{"formula": "Ca2TeCl2", "sg": "P-3m1, #164", "xc": "DFT-HSE06", "remark": "doubtful", "directionally averaged hole effective mass (harmonic mean) [m_e]": 0.595}
{"formula": "rubidium magnesium scandium chloride RbMgScCl6", "sg": "P-31c, #163", "xc": "r2SCAN+rVV10", "size of the Mg NMR quadrupolar coupling CQ [MHz]": 0.143, "highest pure quadrupole resonance frequency of magnesium [MHz]": 0.043, "Vzz(Sc) [×10²¹ V/m²]": -0.016, "Sc quadrupolar asymmetry parameter ηQ": 0.00, "size of the Sc NMR quadrupolar coupling CQ [MHz]": 0.087, "highest pure quadrupole resonance frequency of scandium [MHz]": 0.019}
{"formula": "Al2B3N3Sb2", "sg": "R3m, #160", "xc": "DFT (LDA)", "remark": "doubtful: it includes the strain energy of another functional's geometry", "ΔHf [eV/atom]": -0.28}
{"formula": "Cu2ZnSiSe3S", "sg": "Cm", "xc": "DFT-r2SCAN", "pressure derivative of the band gap [meV/GPa]": 59.2, "calculated ∂Eg/∂(ln V) [eV]": -4.47, "calculated derivative of the smallest direct gap with respect to ln V [eV]": -4.47, "bulk modulus of elasticity [GPa]": 75.6}
{"formula": "indium titanium fluoride In2TiF6", "sg": "C2/m, #12", "xc": "WC", "directionally averaged hole effective mass (harmonic mean) [m_e]": 0.711}
{"formula": "lead indium tin chloride PbIn2SnCl6", "sg": "R3, #146", "xc": "r2SCAN+rVV10", "Vzz(Pb) [×10²¹ V/m²]": -12.3, "Pb quadrupolar asymmetry parameter ηQ": 0.00, "Vzz(Sn) [×10²¹ V/m²]": -8.93, "Sn quadrupolar asymmetry parameter ηQ": 0.00}
{"formula": "alpha-LiNH2", "sg": "I-4, #82", "xc": "DFT-r2SCAN", "Pugh's ductility index (B/G)": 1.74, "longitudinal acoustic velocity [km/s]": 6.44, "speed of sound (transverse waves) [km/s]": 3.68, "average sound velocity [km/s]": 4.09, "Debye temperature TD [K]": 613, "minimum lattice thermal conductivity [W/(m K)]": 1.9}
{"formula": "BaMo3O10", "sg": "P21/c", "case": "Ta on Mo's site, site 4e at 0.33 0.65 0.63", "xc": "r2SCAN with HSE06 band edges", "remark": "further charges may be stable", "charge-state transition level (+2/+1) referenced to the VBM [eV]": 1.17, "charge-state transition level (+2/+1) under the CBM [eV]": 2.59, "charge-state transition level (+1/-1) referenced to the VBM [eV]": 1.38, "charge-state transition level (+1/-1) under the CBM [eV]": 2.39}
{"formula": "sodium aluminum hydride NaAlH4", "sg": "I41/a, #88", "case": "(101) face, top layer Na, then H, from the bulk band edges", "xc": "DFT-r2SCAN", "surface electron affinity χ [eV]": 0.77}
{"formula": "TlZnGaO4", "sg": "R3m", "xc": "DFT-r2SCAN", "first-neighbor distance r(Ga–O) [Å]": 1.93, "first-neighbor distance r(Zn–O) [Å]": 1.97, "first-neighbor distance r(Tl–O) [Å]": 2.26}
{"formula": "ScMo5 intermetallic", "sg": "C2/m, #12", "case": "+1.5% biaxial strain in the (001) plane, other dimensions held", "xc": "WC", "electronic DOS in a window of about ±0.2 eV centered on the Fermi energy [states/eV per atom]": 0.696, "strain-induced change in total energy [meV atom⁻¹]": 11.41, "average in-plane normal stress (+ tensile, − compressive) [GPa]": 7.318}
{"formula": "Y2CoRuGa", "sg": "Imm2", "xc": "DFT-r2SCAN", "C44 [GPa]": 21.6, "C55 [GPa]": 48.2, "C66 [GPa]": 31.8}
{"formula": "CoSi3P3", "sg": "P21, #4", "xc": "r2SCAN + spin-orbit coupling", "remark": "The undoped crystal's own electrons and holes change the coefficient by 10 μV/K or more up to 10¹⁸ per cm³ at 900 K, and the second set's often at heavier doping and lower temperature too. Those values hang on the gap, and on giving electrons and holes the same relaxation time. r2SCAN usually makes a gap too narrow", "electrical conductivity per relaxation time σ/τ of the undoped material in its most conductive direction at 900 K [×10¹⁸ per Ω m s]": 0.0037, "intrinsic conductivity per relaxation time σ/τ at 900 K along the second most conductive axis [×10¹⁸ per Ω m s]": 0.0022, "smallest principal value of intrinsic σ/τ at 900 K [×10¹⁸ per Ω m s]": 0.0011}
{"formula": "BiPtGaO6", "sg": "P-31c", "xc": "DFT-r2SCAN", "reflectance trough wavelength [nm]": 590, "dip reflectance [%]": 17}
{"formula": "LiYSiO4", "sg": "P21/c, #14", "case": "holes", "xc": "HSE06 + spin-orbit coupling", "maximum S²σ/τ at 300 K [×10¹⁰ W/(m K² s)]": 5.8}
{"formula": "strontium platinum boride SrPt6B2", "sg": "P6/mmm, #191", "xc": "DFT-r2SCAN", "ε″ (interband, 0.5 eV)": 34, "ε″ (interband, 0.75 eV)": 36, "ε″ (interband, 1 eV)": 37, "ε″ (interband, 1.25 eV)": 31, "ε″ (interband, 1.5 eV)": 17, "ε″ (interband, 2 eV)": 15}
{"formula": "gamma-GaSe", "sg": "R3m", "xc": "r2SCAN+rVV10", "net magnetization [μB per atom]": 0.00}
{"formula": "cesium copper selenide CsCu5Se3", "sg": "Pmma, #51", "case": "(001) face, top layer Cs, then 2 Se, from the bulk band edges", "xc": "DFT-r2SCAN", "surface electron affinity χ [eV]": 1.75}
{"formula": "MoCr4Ir", "sg": "F-43m", "xc": "DFT-r2SCAN", "C11 [GPa]": 340, "C12 [GPa]": 214, "C44 [GPa]": 141}
{"formula": "wurtzite AlN", "sg": "P63mc", "case": "Y on Al's site next to interstitial H", "xc": "DFT-HSE06", "Eb (Y_{Al}^{0} + H_{i}^{+1} ⇌ (Y_{Al}-H_{i})^{+1}, energy released on pairing) [eV]": 0.79, "Eb (Y_{Al}^{0} + H_{i}^{-1} ⇌ (Y_{Al}-H_{i})^{-1}, energy released on pairing) [eV]": 0.46}
{"formula": "TiMn4Sn intermetallic", "sg": "F-43m, #216", "xc": "DFT-r2SCAN", "plasma energy [eV]": 2.03, "r.m.s. Fermi speed [×10⁵ m/s]": 1.61, "resistivity–mean free path product (ρλ) [×10⁻¹⁶ Ω m²]": 20.6}
{"formula": "cesium magnesium vanadium oxide CsMgVO4", "sg": "P21/m, #11", "xc": "r2SCAN + spin-orbit coupling", "valence-band spin splitting [meV]": 0.00, "valence-band spin-splitting constant [eV Å]": 0.00, "conduction-band spin splitting Δc [meV]": 0.00, "conduction-band spin-splitting constant α [eV Å]": 0.00}
{"formula": "PdTeS", "sg": "C2/m", "xc": "DFT-r2SCAN", "shortest S–S bond length [Å]": 2.07, "first-neighbor distance r(Pd–S) [Å]": 2.44, "first-neighbor distance r(Pd–Te) [Å]": 2.64}
{"formula": "Sc3SnB", "sg": "Pm-3m", "xc": "DFT-r2SCAN", "ε″ (interband, 3 eV)": 15, "ε″ (interband, 5 eV)": 9.5}